Compound; Space group; Theory; Result
orthorhombic BeGaI3; Ama2, #40; r2SCAN+rVV10; "energy per unit area required to peel a layer from the bulk 11.1 meV/Å^2; E_exfol/atom 30 meV/atom; exfoliation energy from a more stable stacking 12.8 meV/Å^2"
monoclinic Zr2NbSe6; C2/m, #12; r2SCAN+rVV10; "energy per unit area required to peel a layer from the bulk 18.9 meV/Å^2; E_exfol/atom 74 meV/atom; exfoliation energy from a more stable stacking 21.4 meV/Å^2; single-layer electronic density of states at the Fermi energy 0.34 per eV per atom; monolayer work function 5.25 eV"
CrTe5; P2/m; r2SCAN+rVV10; "energy per unit area required to peel a layer from the bulk 23.4 meV/Å^2; exfoliation energy without dispersion correction 7.95 meV/Å^2"
Ta6C2NCl6; C2/m; r2SCAN+rVV10; energy per unit area required to peel a layer from the bulk 23.5 meV/Å^2
rhombohedral SiAs2Te4; R-3m, #166; r2SCAN+rVV10; "energy per unit area required to peel a layer from the bulk 22.1 meV/Å^2; exfoliation energy without dispersion correction 5.6 meV/Å^2"
rhombohedral BiGeTe3; R-3, #148; vdW-DF-cx; energy per unit area required to peel a layer from the bulk 21.0 meV/Å^2
monoclinic Fe(OH)Br; C2/m, #12; r2SCAN+U+rVV10; "energy per unit area required to peel a layer from the bulk 26.3 meV/Å^2; E_exfol/atom 70 meV/atom; monolayer ionization potential 5.62 eV; E_vac − E_CBM (monolayer) 2.33 eV"